* AgPt5Y6 (space group Immm, #71): r2SCAN E_form -1.13 eV atom⁻¹
* Zr2LaN2 (space group Immm, #71): r2SCAN E_form -1.48 eV atom⁻¹